DFT results

PBEsol predicts that Bi5As3Te6 [No. 6] has a mean bond length at the Bi site for 3-fold coordination of 3.004 Å and a mean bond length at the As site for 3-fold coordination of 2.840 Å.